Computed values

At the r2SCAN+SOC level, intermetallic ScHf4Cu (P4/mmm) shows a conventional cell volume (6 atoms) of 125.9 Å³.